Simulation summary

r²SCAN predicts that Ta3Cr [P4/mmm] has a shear modulus G of 59.5 GPa, a Young's modulus of elasticity of 163 GPa, a Poisson's ratio σ of 0.37, a density of 15 g/cm³, an incompressibility K of 201 GPa and an AU of 0.01. r²SCAN predicts that spinel magnesium thioaluminate has a pressure coefficient of the band gap dE_g/dP of 2.2 meV/GPa, a calculated dE_g/d ln V of -0.19 eV, a calculated dE_g^dir/d ln V of -0.12 eV and an incompressibility K of 87.5 GPa. r²SCAN gives orthorhombic CaGd2O4 [Cmcm] a compression modulus of 122 GPa. r²SCAN predicts that orthorhombic Ta3Nb2B6 [Cmmm] has a shear modulus G of 224 GPa, a Young's modulus of elasticity of 536 GPa, a Poisson's ratio σ of 0.20, a density of 11.2 g/cm³, an incompressibility K of 295 GPa and an AU of 0.10. r²SCAN+rVV10 predicts that rhombohedral YInTeS [R3m] has a ratio of bulk to shear moduli (K/G) of 1.93, a longitudinal sound velocity of 3.25 km s⁻¹, a transverse speed of sound of 1.80 km s⁻¹, a vm of 2.00 km s⁻¹, a Debye temperature θD of 193 K and a minimum lattice thermal conductivity κ_min of 0.40 W/(m K). r²SCAN gives tetragonal LaNiCuGe2 [P4/nmm] an EFG Vzz (La) of 5.21 ×10²¹ V/m², a La quadrupolar asymmetry parameter ηQ of 0.00, a La quadrupolar coupling magnitude of 25.9 MHz, a highest La NQR frequency of 5.56 MHz, an EFG Vzz (Ni) of -2.10 ×10²¹ V/m² and a Ni quadrupolar asymmetry parameter ηQ of 0.00. HSE predicts that the complex formed by P on the Si site and As on the Si site in zinc blende SiGe (an ordered alloy) (remark: As_Si–P_Si can rearrange into a lower defect; P_Si(+1) can rearrange into a lower defect) has an association energy ((As_Si–P_Si)^{••} from As_Si^{•} + P_Si^{•}, energy cost of separating the pair) of -0.28 eV. r²SCAN+rVV10 predicts that rhombohedral KAcS2 [R-3m] has a centroid of the occupied S 3p PDOS (E_VBM = 0) of -0.78 eV. r²SCAN predicts that Rh4Ge3Sb [Pm] has a compression modulus of 166 GPa. r²SCAN gives the (21-30) facet of hexagonal NdAuSn [P63/mmc] (outermost layer Au (out of AuSn), subsurface Sn (out of AuSn) and 2 Nd) a work function Φ of 4.04 eV. rev-vdW-DF2 gives Sb on the Ge site in monoclinic Sr4GeTeI2 [P2/m] (1 in 4) (remark: doubtful: it includes the strain energy of another functional's geometry) an energy of substitution of -1.06 eV. HSE06+SOC predicts that the junction between Al0.125Ga0.875As0.5625Sb0.4375 and In0.4375Ga0.5625As0.75Sb0.25 on InP(001) has a ΔEc (In0.4375Ga0.5625As0.75Sb0.25 relative to Al0.125Ga0.875As0.5625Sb0.4375) of -0.403 eV, a ΔEv (Al0.125Ga0.875As0.5625Sb0.4375 relative to In0.4375Ga0.5625As0.75Sb0.25) of -0.00396 eV, a calculated band gap Eg of Al0.125Ga0.875As0.5625Sb0.4375 of 0.843 eV and a calculated band gap Eg of In0.4375Ga0.5625As0.75Sb0.25 of 0.437 eV.